| Formula | Space group | System | Theory | Remark | Result |
|---|---|---|---|---|---|
| Co$_2$Ni$_3$RhSc$_6$ | Immm | - | SevenNet-l3i5 (machine-learned potential) | - | lowest optical-branch frequency at the BZ center (negative for an imaginary mode) 78.66 cm⁻¹ |
| Al$_2$As$_2$GaSb | Imm2 | (010) biaxial strain, ε = +1.2% | DFT (PBEsol) | - | lowest optical-branch frequency at the BZ center (negative for an imaginary mode) 67.92 cm⁻¹; κ$_l$,avg (300 K) 26.80 W/m·K; direction-averaged lattice contribution to the thermal conductivity at 300 K with every element isotopically pure 27.17 W/m·K |
| Cd3Hg3Se5Te | P3m1 | -1% biaxial strain in the (10-10) plane | PET-OMat-S (machine-learned potential) | - | lowest optical-branch frequency at the BZ center (negative for an imaginary mode) 14.96 cm⁻¹ |
| SnSe | P3m1 | - | DFT-LDA | doubtful: it relaxed to a cell whose proportions differ from the given one's by over 8% | lowest optical-branch frequency at the BZ center (negative for an imaginary mode) 133.6 cm⁻¹ |
| sanmartinite (O$_4$WZn) | - | uniaxial strain ε = +2% along [010] | r2SCAN meta-GGA | - | lowest optical-branch frequency at the BZ center (negative for an imaginary mode) 83.63 cm⁻¹ |
| BaGeSiZn$_2$ | I4mm | - | HSE06 hybrid DFT | - | lowest optical-branch frequency at the BZ center (negative for an imaginary mode) 43.46 cm⁻¹ |
| As$_2$PSc$_6$Se$_3$ | C2/m | [100] axis strained by +2.4%, remaining dimensions unchanged | r2SCAN meta-GGA | - | lowest optical-branch frequency at the BZ center (negative for an imaginary mode) 99.21 cm⁻¹ |
| AsCdPSn | I2$_1$2$_1$2$_1$ | (100) biaxial strain, ε = +1% | N12 | - | lowest optical-branch frequency at the BZ center (negative for an imaginary mode) 54.78 cm⁻¹ |
| cubic perovskite SrFeO3 | Pm-3m | - | DFT (PBEsol) | - | lowest optical-branch frequency at the BZ center (negative for an imaginary mode) 165.5 cm⁻¹ |
| TiRhCuGa | F-43m | +2.4% biaxial strain in the (111) plane | r2SCAN meta-GGA | - | lowest optical-branch frequency at the BZ center (negative for an imaginary mode) 91.62 cm⁻¹ |
| HfPd$_2$Pt | P4/mmm | - | HSE06 hybrid DFT | - | lowest optical-branch frequency at the BZ center (negative for an imaginary mode) 102.7 cm⁻¹ |
| ordered GaP$_{0.25}$As$_{0.5}$Sb$_{0.25}$ | I$\bar{4}$ | uniaxial strain ε = -2% along [110] | LC-ωPBE | - | lowest optical-branch frequency at the BZ center (negative for an imaginary mode) 89.56 cm⁻¹ |
| Sb$_4$Ta | C2/c | - | PET-OMat-S (machine-learned potential) | - | lowest optical-branch frequency at the BZ center (negative for an imaginary mode) 44.81 cm⁻¹ |
| Rh$_5$Ta$_3$ | Cmmm | (001) biaxial strain, ε = +0.8% | DFT (PBEsol) | - | lowest optical-branch frequency at the BZ center (negative for an imaginary mode) 102.2 cm⁻¹ |
| Ge$_3$SiTiW | Amm2 | - | PET-OMAD-S (machine-learned potential) | - | lowest optical-branch frequency at the BZ center (negative for an imaginary mode) 129.0 cm⁻¹ |
| NiCo2Sn2 | P3m1 | - | HSE06 hybrid DFT | - | lowest optical-branch frequency at the BZ center (negative for an imaginary mode) 83.90 cm⁻¹ |
| AlCoMn$_2$ | F$\bar{4}$3m | uniaxial strain ε = -1% along [001] | r2SCAN meta-GGA | - | lowest optical-branch frequency at the BZ center (negative for an imaginary mode) 171.2 cm⁻¹ |
| AgLiPd$_2$Ti$_2$ | Amm2 | - | MACE-MPA-0 (machine-learned potential) | - | lowest optical-branch frequency at the BZ center (negative for an imaginary mode) 28.94 cm⁻¹ |
| ordered Sn$_{0.75}$Ge$_{0.25}$S$_{0.5}$Se$_{1.5}$ | P3m1 | - | DFT-LDA | - | lowest optical-branch frequency at the BZ center (negative for an imaginary mode) 18.24 cm⁻¹ |
| ZrSb2O6F2 | P-3m1 | - | r2SCAN+D3(BJ) | doubtful | lowest optical-branch frequency at the BZ center (negative for an imaginary mode) 18.50 cm⁻¹ |
| L21 Ru$_2$SnZr | - | (001) biaxial strain, ε = -1% | MACE-MPA-0 (machine-learned potential) | - | lowest optical-branch frequency at the BZ center (negative for an imaginary mode) 194.0 cm⁻¹ |
| Mo2B3 | Imm2 | - | DFT (PBEsol) | - | lowest optical-branch frequency at the BZ center (negative for an imaginary mode) 190.3 cm⁻¹ |
| ordered MgS$_{0.2}$Se$_{0.8}$ | I4/mmm | - | MACE-MPA-0 (machine-learned potential) | - | lowest optical-branch frequency at the BZ center (negative for an imaginary mode) 65.42 cm⁻¹ |
| GeIr | R$\bar{3}$m | - | DFT (PBEsol) | - | lowest optical-branch frequency at the BZ center (negative for an imaginary mode) 102.1 cm⁻¹ |
| RuCuGa2 | P4/mmm | - | DFT (PBEsol) | - | lowest optical-branch frequency at the BZ center (negative for an imaginary mode) 108.2 cm⁻¹ |
| ordered In$_{0.5}$Al$_{0.5}$Sb$_{0.25}$As$_{0.75}$ | Cm | - | PET-OMat-S+D3(BJ) (machine-learned potential) | - | lowest optical-branch frequency at the BZ center (negative for an imaginary mode) 39.11 cm⁻¹ |
| ordered CdSe$_{0.375}$Te$_{0.625}$ | P3m1 | - | r2SCAN meta-GGA | - | lowest optical-branch frequency at the BZ center (negative for an imaginary mode) 15.11 cm⁻¹; κ$_l$,avg (300 K) 3.454 W/m·K; κ$_{ph}$(300 K) perpendicular to the c axis 3.601 W/m·K; lattice thermal conductivity in the c direction at 300 K 3.160 W/m·K; direction-averaged lattice contribution to the thermal conductivity at 300 K with every element isotopically pure 3.495 W/m·K |
| Hf$_4$PtS$_6$Se$_4$ | P3m1 | - | PET-MAD-S 1.6+D3(BJ) (machine-learned potential) | - | lowest optical-branch frequency at the BZ center (negative for an imaginary mode) 12.48 cm⁻¹ |
| PtTiZr | P4/nmm | - | HSE03 | - | lowest optical-branch frequency at the BZ center (negative for an imaginary mode) 77.47 cm⁻¹ |
| LiO$_6$Sc$_2$Ta | R3 | - | r2SCAN+D3(BJ) | - | lowest optical-branch frequency at the BZ center (negative for an imaginary mode) 167.1 cm⁻¹; one-third of the trace of the high-frequency dielectric tensor 4.161; static refractive index n(0) averaged over directions 2.040; birefringence (n$_e$ − n$_o$) -0.064 |
| CaSnO3 | R-3 | -3% uniaxial strain along [11-20], other dimensions held | MACE-MPA-0 (machine-learned potential) | - | lowest optical-branch frequency at the BZ center (negative for an imaginary mode) 146.0 cm⁻¹ |
| Ni$_3$Ti$_2$ | C2/m | with the lattice vectors of Ti$_2$Au$_3$ | DFT (PBEsol) | - | lowest optical-branch frequency at the BZ center (negative for an imaginary mode) 36.43 cm⁻¹ |